Computed values

Pnma YAlO3(110) on P63/mmc Co(10-11); r2SCAN+rVV10 (remark: this method missed its lab check); static permittivity of the film along the normal 16.1
Ag2SnAsP (space group P2/m), 1 + 1 superlattice; GGA-PBEsol; volume 20.1 Å³ per atom
BaGeTeO$_{6}$ (space group P312); r2SCAN meta-GGA; rms displacement along one axis at 298 K (Ba) 0.092 Å; rms displacement along one axis at 298 K (Ge) 0.070 Å; rms displacement along one axis at 298 K (Te) 0.066 Å; rms displacement along one axis at 298 K (O) 0.088 Å
C$_{4}$H$_{8}$Br$_{4}$O$_{2}$Sn (space group Pbcn); r2SCAN+rVV10; elastic constant (C44) 9.1 GPa; elastic constant (C55) 7.2 GPa; elastic constant (C66) 8.0 GPa